DFT results

InZnY (space group Imm2, orthorhombic) was studied in r²SCAN, where its In quadrupolar coupling magnitude equals 207 MHz and its highest-frequency In NQR line equals 34.4 MHz.
GaPdAu2 (space group P4/mmm, tetragonal) was studied in r²SCAN, where its density of states at the Fermi level with spin-orbit coupling equals 0.52 per eV per atom.